Within DFT (r2SCAN), the (P_Ge + V_Ge) complex in zinc-blende GeSi (ordered arrangement of the alloy atoms) (remark: P_Ge–v_Ge(+1) can rearrange into a lower defect; P_Ge–v_Ge can rearrange into a lower defect) is found to have a lowest energy found relative to the nearest pair (charge +1, 5.55 Å apart) of 0.11 eV.
Within DFT (r2SCAN), Ta on Sn's site next to a vacancy of Sn in rutile SnO2 in P42/mnm (remark: Ta_Sn–v_Sn can rearrange into a lower defect) is found to have a lowest energy found relative to the nearest pair (charge -3, 4.76 Å apart) of 1.88 eV.